Calculated properties

We ran r²SCAN on TlSr2AtO6 (space group R3) and found that its ab-plane effective electron mass is 0.38 m₀ and its electron effective mass me* along the c direction is 0.42 m₀.

We ran r²SCAN on rhombohedral Na1 O6 Sr3 Ta1 (space group R-3c) and found that its ab-plane effective electron mass is 1.4 m₀ and its electron effective mass me* along the c direction is 0.90 m₀.

When C7H17Br2MnNO4 (space group P21) is calculated with r2SCAN+rVV10, the electron effective mass at 2° from c* is 6.7 m₀.

We ran r²SCAN on monoclinic Ag2 Ba1 F6 Mg1 (space group P21/c) and found that its effective mass of electrons along the crystallographic b axis is 0.52 m₀, its effective mass of electrons at an angle of 20° to the crystallographic a axis is 0.53 m₀ and its electron effective mass at 20° from c* is 0.54 m₀.